{"formula": "MgCuF6", "sg": "R-3", "xc": "r2SCAN shifted to the HSE06 gap", "theoretical onset energy in excess of the band gap Eg [eV]": 0.06, "optical absorption edge at 10 μm⁻¹ (direct transitions only) [eV]": 2.17, "coefficient of direct absorption for 589 nm light [per μm]": 0.21, "ideal PCE at 0.5 μm absorber thickness (direct transitions only) [%]": 21.0}
{"formula": "PtRh4Y5", "sg": "P4/mmm", "xc": "DFT-r2SCAN", "DOS at the Fermi level [per eV per atom]": 0.48}
{"formula": "VRhIrPt", "sg": "Pmmm", "xc": "DFT-r2SCAN", "Curie temp. [K]": 290, "mean-field ordering temperature [K]": 351, "Curie–Weiss temperature [K]": 351, "width of the magnon spectrum [meV]": 554}
{"formula": "Sc4Au3LaO12", "sg": "Im-3", "xc": "r2SCAN shifted to the HSE06 gap", "static refractive index n(0)": 2.28, "high-frequency dielectric constant": 5.20, "n at 589 nm": 2.36, "νd": 20, "optical absorption edge at 1 μm⁻¹ (direct transitions only) [eV]": 3.64, "theoretical onset energy in excess of the band gap Eg [eV]": 0.16}
{"formula": "CoAl(111) (Pm-3m)/SrMg2Bi2(0001) (P-3m1)", "xc": "r2SCAN+rVV10 with HSE06 band edges", "remark": "this method failed a lab check: a barrier's change between two metals on one substrate", "barrier height ΦBn [eV]": 0.26}
{"formula": "MnFe", "sg": "Pm-3m", "xc": "LDA (VWN)", "remark": "doubtful: the result may owe much to the strain of another method's geometry", "highest spin magnetic moment among all atomic sites [μB]": 1.815}
{"formula": "Al2SrGe2", "sg": "P-3m1", "xc": "DFT-r2SCAN", "electron occupation of the 3p subshell per aluminum atom": 1.9, "Al 3p-band center vs. EF (occupied states) [eV]": -4.59, "electron occupation of the 4s subshell per germanium atom": 1.4, "Ge 4s-band center vs. EF (occupied states) [eV]": -8.70, "electron occupation of the 4p subshell per germanium atom": 3.5, "Ge 4p-band center vs. EF (occupied states) [eV]": -2.76}
{"formula": "Zr2C (dizirconium carbide)", "sg": "P-3m1", "xc": "DFT-r2SCAN", "reflectivity at 450 nm [%]": 35, "reflectivity at 550 nm [%]": 40, "reflectivity at 633 nm [%]": 47, "reflectivity at 650 nm [%]": 47}
{"formula": "ErCeS3", "sg": "P2_1/m", "case": "(100) surface, outermost layer S, subsurface Er (out of ErS), S (out of ErS) and CeS", "xc": "DFT-r2SCAN", "E_surf [J/m²]": 0.73}
{"formula": "VW4Mo4", "sg": "Fmmm", "xc": "DFT-r2SCAN", "elastic modulus c44 [GPa]": 122, "elastic modulus c55 [GPa]": 167, "elastic modulus c66 [GPa]": 118}
{"formula": "CdRuSr2O6", "sg": "C2/m", "xc": "DFT-HSE06", "volume per atom [Å³/atom]": 13.4}
{"formula": "Pd6Sr2P3", "sg": "P-62m", "xc": "DFT-r2SCAN", "volume per atom [Å³/atom]": 18.2}
{"formula": "Cmcm CaAg(001) on F-43m AlP(110)", "xc": "r2SCAN+rVV10 with HSE06 band edges", "remark": "this method failed a lab check: a barrier's change between two metals on one substrate", "barrier height ΦBn [eV]": 0.75, "barrier height ΦBp [eV]": 1.52}
{"formula": "Zn2Au2Cu3", "sg": "C2/m", "xc": "DFT-r2SCAN", "shear modulus G [GPa]": 32.4, "E [GPa]": 90.2, "Poisson ratio (ν)": 0.39, "theoretical density [g/cc]": 12.2, "bulk modulus B [GPa]": 138, "universal elastic anisotropy (AU)": 1.5}
{"formula": "In8AuY2", "sg": "P4/mmm", "case": "neutral missing In atom (VIn) (site 1 of 3), 33-atom cell, from the pure elements", "xc": "r2SCAN+D3(BJ)-ATM", "remark": "doubtful", "defect formation enthalpy ΔHf [eV]": 0.92}
{"formula": "corundum (alumina)", "case": "complex formed by the O self-interstitial and substitutional Y on the Al site (O_{i}–Y_{Al})", "xc": "DFT-HSE06", "remark": "Y_Al–O_i(-2) is lower with its parts further apart", "metastable (-1/-2) thermodynamic transition level above the valence band edge [eV]": 4.03, "metastable (-1/-2) thermodynamic transition level below the conduction band edge [eV]": 4.08}
{"formula": "zinc-blende HgSe", "sg": "F-43m", "case": "-2% biaxial strain in the (110) plane", "xc": "DFT-r2SCAN", "theoretical density [g/cc]": 8.006, "average nearest-neighbour interatomic distance [Å]": 2.662, "minimum distance from Se to its nearest neighbors [Å]": 2.662, "longest Se bond length in the first coordination shell [Å]": 2.663, "ε⊥ (normal to the (110) plane) [%]": 2.141, "measured": "unstrained HgSe (tiemannite, F-43m): density 8.24 g/cm³ (calculated from X-ray cell)"}
{"formula": "SnPd4Ba2Ge3", "sg": "P-4m2", "xc": "DFT-r2SCAN", "remark": "metallic, and in good metals electrons carry most of the heat", "bulk/shear modulus ratio": 3.13, "longitudinal speed of sound [km s⁻¹]": 3.81, "shear sound velocity [km s⁻¹]": 1.80, "mean sound velocity vm [km s⁻¹]": 2.03, "TD [K]": 216, "minimal lattice thermal conductivity (k_min) [W m⁻¹ K⁻¹]": 0.53}
{"formula": "RuAg3F6", "sg": "P2_1/c", "xc": "DFT-r2SCAN", "Curie temp. [K]": 0.81, "mean-field ordering temperature [K]": 1.1, "Curie–Weiss temperature [K]": 1.1, "width of the magnon spectrum [meV]": 1.0, "magnon stiffness constant D [meV Å²]": 2.7, "exchange constant A [pJ/m]": 0.01}
{"formula": "CuPt-ordered Ga2AsP", "sg": "R3m", "xc": "DFT-r2SCAN", "remark": "signs depend on the cell's orientation", "piezoelectric coefficient d15 [pC/N]": 1.8, "piezoelectric coefficient d22 [pC/N]": 1.2, "piezoelectric coefficient d31 [pC/N]": 0.9, "piezoelectric coefficient d33 [pC/N]": -1.6}
{"formula": "CoIn2GeO6", "sg": "R3", "xc": "r2SCAN+U", "theoretical direct band gap [eV]": 1.77}
{"formula": "Hf3CrN5", "sg": "Cmc2_1", "xc": "DFT-r2SCAN", "maximum magnetic moment on an individual atom [μB]": 2.32, "saturation magnetisation μ_0M_s [T]": 0.00, "FM stabilisation energy against the most favourable competing order [meV per magnetic atom]": -87}
{"formula": "In3NaP2Te2", "sg": "P-4m2", "case": "-1% biaxial strain in the (001) plane", "xc": "HISS", "volume per atom [Å³/atom]": 30.5}
{"formula": "beta-Ga2O3", "sg": "C2/m", "case": "F on O's site next to Ge on Ga's site", "xc": "PBE0", "(+2/0) thermodynamic transition level above the valence band edge [eV]": 4.07}
{"formula": "Al3GaAs4", "sg": "P-43m", "case": "electron transport", "xc": "HSE06 with spin–orbit coupling", "Seebeck coefficient α for a doping density of 1e+18/cm³ at room temperature [uV/K]": -268, "Seebeck coefficient α for a doping density of 1e+19/cm³ at room temperature [uV/K]": -118, "Seebeck coefficient α for a doping density of 1e+20/cm³ at room temperature [uV/K]": -91, "Seebeck coefficient α for a doping density of 1e+21/cm³ at room temperature [uV/K]": -32}
{"formula": "δ-tungsten mononitride", "case": "substitutional As on the N site (AsN), 1 in 18", "xc": "HSE12s", "remark": "doubtful: the cells may differ in a second way, such as a distortion that only some of them made, so their differences needn't come from the stated change", "electronic density of states near the Fermi level (within about 0.4 eV) [states/eV per atom]": 0.360}
{"formula": "BaMg2Bi2", "sg": "P-3m1", "case": "Fe on Mg's site", "xc": "DFT-HSE06", "(0/-1) thermodynamic transition level above the valence band edge [eV]": 1.04, "(0/-1) thermodynamic transition level below the conduction band edge [eV]": 0.08}
{"formula": "Rh2NiY4", "sg": "R-3m", "xc": "DFT-r2SCAN", "theoretical VBM–CBM gap [eV]": 0.00}
{"formula": "AuAgSe", "sg": "C2/m", "xc": "DFT-r2SCAN", "E_form [eV per atom]": -0.13}
{"formula": "NbTi", "sg": "P4/nmm", "xc": "DFT-r2SCAN", "reflectivity at 450 nm [%]": 49, "reflectivity at 550 nm [%]": 51, "reflectivity at 633 nm [%]": 57, "reflectivity at 650 nm [%]": 59}
{"formula": "MnGeO4", "sg": "P2_1/c", "xc": "DFT-r2SCAN", "theoretical density [g/cc]": 5.71, "formation energy with respect to competing phases [meV/atom]": 6, "atomisation energy per atom [eV per atom]": 4.99}
{"formula": "Sn2RbBrCl4", "sg": "I4/mcm", "xc": "r2SCAN+rVV10", "volume per atom [Å³/atom]": 29.6}